Calculated properties

| Formula | Space group | Theory | Maximum magnetic moment on an individual atom [μ_B] | Spontaneous magnetization [T] | min(E_non-FM) − E_FM [meV per magnetic atom] |
|---|---|---|---|---|---|
| CrSbO3 | R3c | r²SCAN+rVV10 | 2.34 | 0.00 | -10 |